Mo2Zn3O9 (P21/m, monoclinic), substitutional iridium on the zinc site (Ir_Zn) (site 2 of 3), sublattice concentration 1/6 by r2SCAN meta-GGA (remark: doubtful: two programs disagree under PBEsol) -> largest spin moment on one atom 0.752 μB
ZnCd2MgTe4 (I-4, tetragonal), gap: G0W0, wavelength: 248, period: 100, width: 30, height: 150 by Meep, on r2SCAN with the gap of G0W0 from r2SCAN -> wire-grid extinction ratio at 248 nm 40.7 dB, wire-grid transmittance at 248 nm 35 %
BaSrSiO4 (P212121) by r2SCAN meta-GGA -> strongest Raman line 833 cm-1, strongest Raman line percent of area 30, strongest Raman line efficiency 37 ×10⁻⁹ per cm per sr, total Raman efficiency 120 ×10⁻⁹ per cm per sr, mean electronic permittivity 3.24
Pt2Fe (I41/amd, tetragonal), (0 0 1)-oriented surface, 23.0 Å thick by r2SCAN meta-GGA -> density of states within about 0.2 eV of the Fermi level 0.704 states/eV per atom, spin polarisation near the Fermi level -35.91 %, largest spin moment on one atom 3.605 μB
PtMo12Ge3 (Pmmm, orthorhombic), substitutional gallium on the germanium site (Ga_Ge) (site 2 of 2), sublattice concentration 1/6 by r2SCAN+SOC -> density of states within about 0.4 eV of the Fermi level 0.509 states/eV per atom
AgAuSc (P4/mmm, tetragonal) by HSE06 hybrid DFT -> density of states within about 0.4 eV of the Fermi level 0.291 states/eV per atom
thallium cobalt trichloride (P63/mmc, hexagonal), (10-10)-oriented surface, 5.9 Å thick by GGA-PBEsol -> density of states within about 0.2 eV of the Fermi level 0.824 states/eV per atom, spin polarisation near the Fermi level -94.30 %, largest spin moment on one atom 2.434 μB
Mo2MgBa3O9 (C2, monoclinic) by r2SCAN+U and HSE06 (remark: signs depend on the cell's orientation) -> piezoelectric strain coefficient (d14) 2.3 pC/N, piezoelectric strain coefficient (d16) -1.1 pC/N, piezoelectric strain coefficient (d21) -1.8 pC/N, piezoelectric strain coefficient (d22) 1.2 pC/N, piezoelectric strain coefficient (d23) -4.1 pC/N, piezoelectric strain coefficient (d25) 4.6 pC/N
Ga5InP4As2 (Cm, monoclinic), substitutional zinc on the gallium site (Zn_Ga) (site 4 of 5), sublattice concentration 1/15 by SevenNet-l3i5 (machine-learned potential) -> substitution energy 0.36 eV
Pb3FeMn2 (Cmmm, orthorhombic), lattice fixed to that of Mn2FeSn3 by HSE06 hybrid DFT -> calculated band gap 0.00 eV
SiTe2 (C2/c) by vdW-DF2 -> calculated gap between filled and empty levels 0.162 eV
Pt3Ti (P63/mmc, hexagonal) by r2SCAN meta-GGA -> states at Fermi level with spin-orbit coupling 0.21 per eV per atom, cohesive energy with spin-orbit coupling 5.91 eV/atom
Sc2TeSe2 (Immm, orthorhombic), interstitial hydrogen (H_i), at the chemical potential limit most favorable to the defect by r2SCAN+rVV10 with HSE06 band edges -> formation energy with Fermi level at valence band top (charge +1) 0.66 eV, formation energy with Fermi level at valence band top (charge -1) 2.69 eV
InScTe3 (Cmc21, orthorhombic) by r2SCAN and r2SCAN+rVV10 (remark: signs depend on the cell's orientation) -> electrons' part of the Pockels coefficient (r33) 2.29 pm/V, electrons' part of the Pockels coefficient (r51) -2.31 pm/V, electrons' part of the Pockels coefficient (r23) -1.96 pm/V, electrons' part of the Pockels coefficient (r13) -2.57 pm/V, electrons' part of the Pockels coefficient (r42) -1.31 pm/V
Sc3CuN2S2 (P-4m2, tetragonal), lattice fixed to that of CuIn3N2S2 by r2SCAN meta-GGA (remark: without LO-TO splitting) -> top optical phonon 552 cm⁻¹
VSr2O3 (C2/m, monoclinic) by DFT-LDA -> net moment 0.00 μB per atom